[r2SCAN meta-GGA] LaYAuSi3 in Fmmm: 400–700 nm absorption cross section per volume of a sphere in water in the small-particle limit = 14 μm²/μm³, 700–1350 nm absorption cross section per volume of a sphere in water in the small-particle limit = 4.9 μm²/μm³
[r2SCAN meta-GGA] Hf2Pd8P in Immm: 400–700 nm absorption cross section per volume of a sphere in water in the small-particle limit = 10 μm²/μm³, 700–1350 nm absorption cross section per volume of a sphere in water in the small-particle limit = 5.8 μm²/μm³
[r2SCAN meta-GGA] Mg4Zn3Sn in P4/mmm: 400–700 nm absorption cross section per volume of a sphere in water in the small-particle limit = 8.1 μm²/μm³, 700–1350 nm absorption cross section per volume of a sphere in water in the small-particle limit = 1.9 μm²/μm³
[r2SCAN meta-GGA] Sc3Ru3SiP2 in P-62m: 400–700 nm absorption cross section per volume of a sphere in water in the small-particle limit = 11 μm²/μm³, 700–1350 nm absorption cross section per volume of a sphere in water in the small-particle limit = 4.8 μm²/μm³
[r2SCAN meta-GGA] CaIrIn4 in Cmcm: 400–700 nm absorption cross section per volume of a sphere in water in the small-particle limit = 17 μm²/μm³, 700–1350 nm absorption cross section per volume of a sphere in water in the small-particle limit = 4.8 μm²/μm³
[r2SCAN meta-GGA] ScMgPtAg in F-43m: 400–700 nm absorption cross section per volume of a sphere in water in the small-particle limit = 29 μm²/μm³, 700–1350 nm absorption cross section per volume of a sphere in water in the small-particle limit = 4.6 μm²/μm³
[r2SCAN meta-GGA] BaPdO2 in P4/mmm: 400–700 nm absorption cross section per volume of a sphere in water in the small-particle limit = 7.9 μm²/μm³, 700–1350 nm absorption cross section per volume of a sphere in water in the small-particle limit = 14 μm²/μm³
[r2SCAN meta-GGA] Hf6Rh7Al16 in Fm-3m: 400–700 nm absorption cross section per volume of a sphere in water in the small-particle limit = 13 μm²/μm³, 700–1350 nm absorption cross section per volume of a sphere in water in the small-particle limit = 7.1 μm²/μm³
[r2SCAN meta-GGA] Hf3Ni2RhGa3 in P-62m: 400–700 nm absorption cross section per volume of a sphere in water in the small-particle limit = 9.7 μm²/μm³, 700–1350 nm absorption cross section per volume of a sphere in water in the small-particle limit = 4.7 μm²/μm³
[r2SCAN meta-GGA] Nb2Ru5B2Sb in P4/mbm: 400–700 nm absorption cross section per volume of a sphere in water in the small-particle limit = 7.6 μm²/μm³, 700–1350 nm absorption cross section per volume of a sphere in water in the small-particle limit = 2.4 μm²/μm³
[r2SCAN meta-GGA] YRh2Zn2 in P4/mbm: 400–700 nm absorption cross section per volume of a sphere in water in the small-particle limit = 15 μm²/μm³, 700–1350 nm absorption cross section per volume of a sphere in water in the small-particle limit = 4.0 μm²/μm³
[r2SCAN meta-GGA] ZrCu2Zn3 in P6/mmm: 400–700 nm absorption cross section per volume of a sphere in water in the small-particle limit = 20 μm²/μm³, 700–1350 nm absorption cross section per volume of a sphere in water in the small-particle limit = 4.9 μm²/μm³
[r2SCAN meta-GGA] SrRhGa4 in Pmma: 400–700 nm absorption cross section per volume of a sphere in water in the small-particle limit = 13 μm²/μm³, 700–1350 nm absorption cross section per volume of a sphere in water in the small-particle limit = 4.2 μm²/μm³
[r2SCAN meta-GGA] Ni3PdSi4 in P21/m: 400–700 nm absorption cross section per volume of a sphere in water in the small-particle limit = 14 μm²/μm³, 700–1350 nm absorption cross section per volume of a sphere in water in the small-particle limit = 7.5 μm²/μm³
[r2SCAN meta-GGA] ScMgGaSn in Pmmm: 400–700 nm absorption cross section per volume of a sphere in water in the small-particle limit = 15 μm²/μm³, 700–1350 nm absorption cross section per volume of a sphere in water in the small-particle limit = 4.9 μm²/μm³
[r2SCAN meta-GGA] LaPtIn in P-62m: 400–700 nm absorption cross section per volume of a sphere in water in the small-particle limit = 18 μm²/μm³, 700–1350 nm absorption cross section per volume of a sphere in water in the small-particle limit = 5.8 μm²/μm³
[r2SCAN meta-GGA] ZrNbRu2 in P4/mmm: 400–700 nm absorption cross section per volume of a sphere in water in the small-particle limit = 7.8 μm²/μm³, 700–1350 nm absorption cross section per volume of a sphere in water in the small-particle limit = 5.4 μm²/μm³
[r2SCAN meta-GGA] Ba2Au3In4Sb in P-4m2: 400–700 nm absorption cross section per volume of a sphere in water in the small-particle limit = 18 μm²/μm³, 700–1350 nm absorption cross section per volume of a sphere in water in the small-particle limit = 5.5 μm²/μm³
[r2SCAN meta-GGA] La4CuAu3 in Pmm2: 400–700 nm absorption cross section per volume of a sphere in water in the small-particle limit = 30 μm²/μm³, 700–1350 nm absorption cross section per volume of a sphere in water in the small-particle limit = 5.5 μm²/μm³
[r2SCAN meta-GGA] Au8Zn2Al in C2/m: 400–700 nm absorption cross section per volume of a sphere in water in the small-particle limit = 21 μm²/μm³, 700–1350 nm absorption cross section per volume of a sphere in water in the small-particle limit = 2.7 μm²/μm³
[r2SCAN meta-GGA] Sr2Ag5Zn4 in Fmmm: 400–700 nm absorption cross section per volume of a sphere in water in the small-particle limit = 30 μm²/μm³, 700–1350 nm absorption cross section per volume of a sphere in water in the small-particle limit = 3.3 μm²/μm³
[r2SCAN meta-GGA] Ba2Pt4AgAs3 in P-4m2: 400–700 nm absorption cross section per volume of a sphere in water in the small-particle limit = 19 μm²/μm³, 700–1350 nm absorption cross section per volume of a sphere in water in the small-particle limit = 8.6 μm²/μm³
[r2SCAN meta-GGA] Pd2Cu2Zn3 in C2/m: 400–700 nm absorption cross section per volume of a sphere in water in the small-particle limit = 30 μm²/μm³, 700–1350 nm absorption cross section per volume of a sphere in water in the small-particle limit = 2.9 μm²/μm³
[r2SCAN meta-GGA] LuRuB4 in Pbam: 400–700 nm absorption cross section per volume of a sphere in water in the small-particle limit = 11 μm²/μm³, 700–1350 nm absorption cross section per volume of a sphere in water in the small-particle limit = 5.8 μm²/μm³
[r2SCAN meta-GGA] Sc2Ni2Sn3 in Cmcm: 400–700 nm absorption cross section per volume of a sphere in water in the small-particle limit = 13 μm²/μm³, 700–1350 nm absorption cross section per volume of a sphere in water in the small-particle limit = 5.4 μm²/μm³
[r2SCAN meta-GGA] La3Pt8Al in R3m: 400–700 nm absorption cross section per volume of a sphere in water in the small-particle limit = 13 μm²/μm³, 700–1350 nm absorption cross section per volume of a sphere in water in the small-particle limit = 5.3 μm²/μm³
[r2SCAN meta-GGA] Zr5ZnGe3 in P63/mcm: 400–700 nm absorption cross section per volume of a sphere in water in the small-particle limit = 14 μm²/μm³, 700–1350 nm absorption cross section per volume of a sphere in water in the small-particle limit = 5.7 μm²/μm³
[r2SCAN meta-GGA] V2SiC in P63/mmc: 400–700 nm absorption cross section per volume of a sphere in water in the small-particle limit = 13 μm²/μm³, 700–1350 nm absorption cross section per volume of a sphere in water in the small-particle limit = 3.6 μm²/μm³
[r2SCAN meta-GGA] Ta2Ni3Zn in P63/mmc: 400–700 nm absorption cross section per volume of a sphere in water in the small-particle limit = 13 μm²/μm³, 700–1350 nm absorption cross section per volume of a sphere in water in the small-particle limit = 3.8 μm²/μm³
[r2SCAN meta-GGA] Mn2Ru4GaGe in R-3m: 400–700 nm absorption cross section per volume of a sphere in water in the small-particle limit = 9.2 μm²/μm³, 700–1350 nm absorption cross section per volume of a sphere in water in the small-particle limit = 3.5 μm²/μm³
[r2SCAN meta-GGA] Zr3Cu4Zn4 in C2/m: 400–700 nm absorption cross section per volume of a sphere in water in the small-particle limit = 18 μm²/μm³, 700–1350 nm absorption cross section per volume of a sphere in water in the small-particle limit = 6.0 μm²/μm³
[r2SCAN meta-GGA] Y3Cu2Zn7 in R-3m: 400–700 nm absorption cross section per volume of a sphere in water in the small-particle limit = 27 μm²/μm³, 700–1350 nm absorption cross section per volume of a sphere in water in the small-particle limit = 3.8 μm²/μm³